Calculated properties

formula	space group	method	result
TiNbAl2	#119	DFT-r2SCAN	unscreened free-carrier plasma energy ħω_p 3.92 eV; smallest eigenvalue of the unscreened plasma frequency tensor 3.60 eV; lowest plasmon energy 17.71 eV; solar absorptance of an opaque sample 45 %; T_lum (film thickness 10 nm) 22 %; width of the energy range where the principal components of Re ε differ in sign 0.00 eV
Na6InSn2	R-3m	DFT-r2SCAN	unscreened free-carrier plasma energy ħω_p 2.19 eV; lowest plasmon energy 9.49 eV; solar absorptance of an opaque sample 56 %; T_lum (film thickness 10 nm) 35 %; width of the energy range where the principal components of Re ε differ in sign 0.00 eV; average interband ε₂ between 800 and 2500 nm 12
Sc4AuGeC	#63	DFT-r2SCAN	unscreened free-carrier plasma energy ħω_p 2.21 eV; smallest eigenvalue of the unscreened plasma frequency tensor 1.42 eV; lowest plasmon energy 13.96 eV; solar absorptance of an opaque sample 53 %; T_lum (film thickness 10 nm) 24 %; width of the energy range where the principal components of Re ε differ in sign 0.00 eV
SrZrAs2	#160	r2SCAN+rVV10	unscreened free-carrier plasma energy ħω_p 1.81 eV; smallest eigenvalue of the unscreened plasma frequency tensor 1.26 eV; lowest plasmon energy 0.46 eV; width of the transparency window above the plasmon 0.19 eV; solar absorptance of an opaque sample 59 %; T_lum (film thickness 10 nm) 53 %
Mg2Rh5PdB2	#127	DFT-r2SCAN	unscreened free-carrier plasma energy ħω_p 4.44 eV; smallest eigenvalue of the unscreened plasma frequency tensor 2.42 eV; lowest plasmon energy 15.78 eV; plasmonic quality factor −ε1/ε2 at 633 nm 0.26; solar absorptance of an opaque sample 37 %; T_lum (film thickness 10 nm) 22 %
TaIrB3	#63	DFT-r2SCAN	unscreened free-carrier plasma energy ħω_p 4.72 eV; smallest eigenvalue of the unscreened plasma frequency tensor 3.49 eV; solar absorptance of an opaque sample 42 %; T_lum (film thickness 10 nm) 23 %; width of the energy range where the principal components of Re ε differ in sign 0.00 eV; average interband ε₂ between 800 and 2500 nm 38
La2Pt4In3Ge	#115	DFT-r2SCAN	unscreened free-carrier plasma energy ħω_p 4.14 eV; smallest eigenvalue of the unscreened plasma frequency tensor 2.88 eV; lowest plasmon energy 11.51 eV; plasmonic quality factor −ε1/ε2 at 633 nm 0.41; solar absorptance of an opaque sample 39 %; T_lum (film thickness 10 nm) 35 %
BaPdGaAl	#160	DFT-r2SCAN	unscreened free-carrier plasma energy ħω_p 4.59 eV; smallest eigenvalue of the unscreened plasma frequency tensor 2.53 eV; lowest plasmon energy 11.00 eV; plasmonic quality factor −ε1/ε2 at 633 nm 0.47; solar absorptance of an opaque sample 45 %
ScZrCoIr	#216	DFT-r2SCAN	unscreened free-carrier plasma energy ħω_p 3.63 eV; lowest plasmon energy 13.52 eV; solar absorptance of an opaque sample 50 %; T_lum (film thickness 10 nm) 23 %; average interband ε₂ between 800 and 2500 nm 23
La4S7	#121	DFT-r2SCAN	unscreened free-carrier plasma energy ħω_p 3.37 eV; smallest eigenvalue of the unscreened plasma frequency tensor 0.07 eV; lowest plasmon energy 1.58 eV; width of the transparency window above the plasmon 1.01 eV; solar absorptance of an opaque sample 66 %; T_lum (film thickness 10 nm) 86 %
MnRuPtZn	F-43m	DFT-r2SCAN	unscreened free-carrier plasma energy ħω_p 3.40 eV; plasmonic quality factor −ε1/ε2 at 633 nm 0.02; solar absorptance of an opaque sample 41 %; T_lum (film thickness 10 nm) 20 %; average interband ε₂ between 800 and 2500 nm 43
elemental gallium	#63	DFT-r2SCAN	unscreened free-carrier plasma energy ħω_p 10.68 eV; smallest eigenvalue of the unscreened plasma frequency tensor 9.67 eV; lowest plasmon energy 13.76 eV; plasmonic quality factor −ε1/ε2 at 633 nm 0.73; solar absorptance of an opaque sample 16 %; T_lum (film thickness 10 nm) 7 %
YCd2	#191	DFT-r2SCAN	unscreened free-carrier plasma energy ħω_p 5.13 eV; smallest eigenvalue of the unscreened plasma frequency tensor 4.46 eV; lowest plasmon energy 7.02 eV; plasmonic quality factor −ε1/ε2 at 633 nm 0.58; solar absorptance of an opaque sample 43 %; T_lum (film thickness 10 nm) 45 %
Nb2Fe3Ge	#194	DFT-r2SCAN	unscreened free-carrier plasma energy ħω_p 1.97 eV; lowest plasmon energy 20.17 eV; solar absorptance of an opaque sample 40 %; T_lum (film thickness 10 nm) 18 %; width of the energy range where the principal components of Re ε differ in sign 0.00 eV; average interband ε₂ between 800 and 2500 nm 52
CaAgBi2	#129	r2SCAN+rVV10	unscreened free-carrier plasma energy ħω_p 4.67 eV; smallest eigenvalue of the unscreened plasma frequency tensor 3.77 eV; lowest plasmon energy 2.32 eV; width of the transparency window above the plasmon 0.00 eV; plasmonic quality factor −ε1/ε2 at 633 nm 1.2; solar absorptance of an opaque sample 33 %
CaRuPd2Ga4	R-3m	DFT-r2SCAN	unscreened free-carrier plasma energy ħω_p 4.18 eV; smallest eigenvalue of the unscreened plasma frequency tensor 2.12 eV; lowest plasmon energy 14.47 eV; solar absorptance of an opaque sample 46 %; T_lum (film thickness 10 nm) 29 %; width of the energy range where the principal components of Re ε differ in sign 0.00 eV
VCr2Ge	#131	DFT-r2SCAN	unscreened free-carrier plasma energy ħω_p 3.24 eV; lowest plasmon energy 20.84 eV; solar absorptance of an opaque sample 40 %; T_lum (film thickness 10 nm) 16 %; average interband ε₂ between 800 and 2500 nm 42
Ti2TaNb	#123	DFT-r2SCAN	unscreened free-carrier plasma energy ħω_p 5.29 eV; smallest eigenvalue of the unscreened plasma frequency tensor 5.22 eV; lowest plasmon energy 10.56 eV; plasmonic quality factor −ε1/ε2 at 633 nm 0.26; solar absorptance of an opaque sample 37 %; T_lum (film thickness 10 nm) 34 %
SrPtAl	Pbcm	DFT-r2SCAN	unscreened free-carrier plasma energy ħω_p 3.65 eV; smallest eigenvalue of the unscreened plasma frequency tensor 1.89 eV; lowest plasmon energy 11.33 eV; solar absorptance of an opaque sample 47 %; T_lum (film thickness 10 nm) 24 %; width of the energy range where the principal components of Re ε differ in sign 0.00 eV
La3Ir2Cu2Si4	#71	DFT-r2SCAN	unscreened free-carrier plasma energy ħω_p 3.21 eV; smallest eigenvalue of the unscreened plasma frequency tensor 3.04 eV; lowest plasmon energy 15.09 eV; solar absorptance of an opaque sample 51 %; T_lum (film thickness 10 nm) 30 %; width of the energy range where the principal components of Re ε differ in sign 0.00 eV
CaGeSi	#166	DFT-r2SCAN	unscreened free-carrier plasma energy ħω_p 1.95 eV; smallest eigenvalue of the unscreened plasma frequency tensor 1.68 eV; lowest plasmon energy 0.64 eV; threshold photon energy ħω_ib for interband absorption 0.80 eV; width of the transparency window above the plasmon 0.16 eV; solar absorptance of an opaque sample 60 %
Ba2Ag3AlGe4	P-4m2	DFT-r2SCAN	unscreened free-carrier plasma energy ħω_p 4.10 eV; smallest eigenvalue of the unscreened plasma frequency tensor 2.22 eV; lowest plasmon energy 12.08 eV; solar absorptance of an opaque sample 45 %; T_lum (film thickness 10 nm) 32 %; width of the energy range where the principal components of Re ε differ in sign 0.00 eV
Ca3Ag4Si2	#12	DFT-r2SCAN	unscreened free-carrier plasma energy ħω_p 3.37 eV; smallest eigenvalue of the unscreened plasma frequency tensor 2.21 eV; lowest plasmon energy 11.48 eV; plasmonic quality factor −ε1/ε2 at 633 nm 0.19; solar absorptance of an opaque sample 41 %; T_lum (film thickness 10 nm) 28 %
LaSc5Ru4	#123	DFT-r2SCAN	unscreened free-carrier plasma energy ħω_p 4.69 eV; smallest eigenvalue of the unscreened plasma frequency tensor 2.68 eV; lowest plasmon energy 11.25 eV; solar absorptance of an opaque sample 41 %; T_lum (film thickness 10 nm) 30 %; width of the energy range where the principal components of Re ε differ in sign 0.00 eV
MoSb2Se	#14	DFT-r2SCAN	unscreened free-carrier plasma energy ħω_p 1.38 eV; smallest eigenvalue of the unscreened plasma frequency tensor 0.65 eV; lowest plasmon energy 18.36 eV; solar absorptance of an opaque sample 55 %; T_lum (film thickness 10 nm) 22 %; width of the energy range where the principal components of Re ε differ in sign 0.00 eV
La2Rh4Ge3Sb	P-4m2	DFT-r2SCAN	unscreened free-carrier plasma energy ħω_p 3.85 eV; smallest eigenvalue of the unscreened plasma frequency tensor 2.40 eV; lowest plasmon energy 15.05 eV; plasmonic quality factor −ε1/ε2 at 633 nm 0.13; solar absorptance of an opaque sample 45 %; T_lum (film thickness 10 nm) 33 %
YPd6Cu6	#71	DFT-r2SCAN	unscreened free-carrier plasma energy ħω_p 4.47 eV; smallest eigenvalue of the unscreened plasma frequency tensor 4.07 eV; lowest plasmon energy 7.94 eV; plasmonic quality factor −ε1/ε2 at 633 nm 0.28; solar absorptance of an opaque sample 37 %; T_lum (film thickness 10 nm) 25 %
SrPd2GaAs	#129	DFT-r2SCAN	unscreened free-carrier plasma energy ħω_p 4.77 eV; smallest eigenvalue of the unscreened plasma frequency tensor 4.21 eV; lowest plasmon energy 13.61 eV; plasmonic quality factor −ε1/ε2 at 633 nm 1.1; solar absorptance of an opaque sample 36 %; T_lum (film thickness 10 nm) 51 %
YGeS	#129	DFT-r2SCAN	unscreened free-carrier plasma energy ħω_p 5.59 eV; smallest eigenvalue of the unscreened plasma frequency tensor 1.17 eV; lowest plasmon energy 17.42 eV; plasmonic quality factor −ε1/ε2 at 633 nm 0.59; solar absorptance of an opaque sample 46 %
CaLaAu2Sb2	#194	r2SCAN+rVV10	unscreened free-carrier plasma energy ħω_p 2.39 eV; smallest eigenvalue of the unscreened plasma frequency tensor 2.13 eV; lowest plasmon energy 12.57 eV; solar absorptance of an opaque sample 57 %; T_lum (film thickness 10 nm) 35 %; width of the energy range where the principal components of Re ε differ in sign 0.00 eV
CaLaCu2Ge4	#38	DFT-r2SCAN	unscreened free-carrier plasma energy ħω_p 4.05 eV; smallest eigenvalue of the unscreened plasma frequency tensor 2.80 eV; lowest plasmon energy 14.40 eV; solar absorptance of an opaque sample 43 %; T_lum (film thickness 10 nm) 28 %; width of the energy range where the principal components of Re ε differ in sign 0.00 eV
Zr6PdPt	#139	DFT-r2SCAN	unscreened free-carrier plasma energy ħω_p 3.61 eV; smallest eigenvalue of the unscreened plasma frequency tensor 3.14 eV; lowest plasmon energy 15.79 eV; plasmonic quality factor −ε1/ε2 at 633 nm 0.49; solar absorptance of an opaque sample 35 %; T_lum (film thickness 10 nm) 22 %